We ran optPBE-vdW on Cd$_4$GeP$_7$Sr$_6$ in Cm (two widely spaced dopants) (remark: doubtful: it includes the strain energy of another functional's geometry) and found that its energy of the pair relative to the two isolated defects is 0.471 eV.

We ran GGA-PBEsol on a sheet of Zr6PS9Te2 (far pair) (remark: doubtful: the reference from which the result counts may be unsound) and found that its energy of the pair relative to the two isolated defects is -0.312 eV.

When Al$_2$Pt$_{22}$Rh$_3$ in P1 (dopants close together) is calculated with optPBE-vdW (remark: doubtful: it includes the strain energy of another functional's geometry), the energy of the pair relative to the two isolated defects is 0.177 eV.